{"compound": "Ga2SnPbSe2", "space_group": "R3m", "method": "DFT (LDA)", "remark": "doubtful: the cells may differ in a second way, such as a distortion that only some of them made, so their differences needn't come from the stated change", "cell volume V (hexagonal axes, Z = 3) [Å³]": 448.2, "volume per atom [Å³]": 24.90}
{"compound": "As2Cr", "space_group": "C2/m", "method": "hybrid DFT (HSE06)", "unit cell volume (Z = 4) [Å³]": 175.6, "volume per atom [Å³]": 14.63}
{"compound": "reedmergnerite (BNaO8Si3)", "method": "vdW-DF-cx", "volume of the conventional unit cell [Å³]": 298.7, "number of formula units Z": 2, "volume per atom [Å³]": 11.49}
{"compound": "Ag5Ba", "space_group": "P6/mmm", "method": "DFT-PBEsol", "unit cell volume [Å³]": 138.0, "number of atoms in the cell": 6}
{"compound": "Cu3Pd2Y2", "space_group": "C2/m", "method": "DFT (r2SCAN)", "unit-cell volume [Å³]": 245.8, "number of formula units Z": 2}
{"compound": "Al10NbRu2TaTi2", "space_group": "I4/mmm", "method": "TPSS", "unit cell volume [Å³]": 489.8, "number of formula units Z": 2}
{"compound": "B2Mo", "space_group": "I41/amd", "method": "MACE-MPA-0 (machine-learned potential)", "unit cell volume [Å³]": 104.2, "number of formula units Z": 4}
{"compound": "F3InTa", "space_group": "P1", "method": "DFT (r2SCAN)", "volume of the conventional unit cell [Å³]": 1330, "number of formula units Z": 15}